First-principles data

r²SCAN run on CaYSc₂Se₄ in P2/m finished: volume = 22 Å³ per atom
r²SCAN+D3(BJ) run on Hf₂PtSe₃STe₂ in Cm finished: volume = 25 Å³ per atom
rigid-ion Morse (force field) run on Ba₂SrSn₃O₉ in Cmmm finished: volume = 14 Å³ per atom
r²SCAN+rVV10 run on Rb₂SnSe₂S in P1̄ finished: volume = 35 Å³ per atom